## Ta2Nb5Al in I4/mmm
r2SCAN meta-GGA results
E_hull: 79 meV atom⁻¹
atomization energy per atom: 6.51 eV per atom
electronic DOS g(E_F): 1.18 per eV per atom
unenhanced Sommerfeld coefficient γ: 22.24 mJ/(mol K²)
density ρ: 9.93 g/cm^3
ΔE_f with SOC: -0.059 eV per atom

## Sr₂CaPd in Pnma
r2SCAN meta-GGA results
E_hull: 20 meV atom⁻¹
atomization energy per atom: 2.81 eV per atom
electronic DOS g(E_F): 0.60 per eV per atom
unenhanced Sommerfeld coefficient γ: 5.64 mJ/(mol K²)
density ρ: 3.63 g/cm^3

## Nb4AuGaC2 in P-6m2
r2SCAN meta-GGA results
E_hull: 0.0 meV atom⁻¹
atomization energy per atom: 6.45 eV per atom
electronic DOS g(E_F): 0.36 per eV per atom
unenhanced Sommerfeld coefficient γ: 6.72 mJ/(mol K²)
density ρ: 9.34 g/cm^3
ΔE_f with SOC: -0.553 eV per atom

## YScW₄ in F-43m
r2SCAN meta-GGA results
E_hull: 161 meV atom⁻¹
atomization energy per atom: 6.51 eV per atom
electronic DOS g(E_F): 1.04 per eV per atom
unenhanced Sommerfeld coefficient γ: 14.76 mJ/(mol K²)
density ρ: 12.56 g/cm^3
ΔE_f with SOC: 0.172 eV per atom

## Pd₈AgSn₂ in Immm
r2SCAN meta-GGA results
E_hull: 43 meV atom⁻¹
atomization energy per atom: 4.18 eV per atom
electronic DOS g(E_F): 0.33 per eV per atom
unenhanced Sommerfeld coefficient γ: 8.5 mJ/(mol K²)
density ρ: 10.91 g/cm^3
ΔE_f with SOC: -0.335 eV per atom

## inverse Heusler Mn2RhGa in F-43m
r2SCAN meta-GGA results
E_hull: 4 meV atom⁻¹
atomization energy per atom: 4.11 eV per atom
electronic DOS g(E_F): 0.55 per eV per atom
unenhanced Sommerfeld coefficient γ: 5.16 mJ/(mol K²)
density ρ: 8.43 g/cm^3

## La₄Rh₃Au in Pmm2
r2SCAN meta-GGA results
E_hull: 30 meV atom⁻¹
atomization energy per atom: 5.24 eV per atom
electronic DOS g(E_F): 0.58 per eV per atom
unenhanced Sommerfeld coefficient γ: 10.96 mJ/(mol K²)
density ρ: 8.97 g/cm^3
ΔE_f with SOC: -0.810 eV per atom

## YCoSn₂ in P-1
r2SCAN meta-GGA results
E_hull: 93 meV atom⁻¹
atomization energy per atom: 4.23 eV per atom
electronic DOS g(E_F): 0.30 per eV per atom
unenhanced Sommerfeld coefficient γ: 2.80 mJ/(mol K²)
density ρ: 7.24 g/cm^3
ΔE_f with SOC: -0.387 eV per atom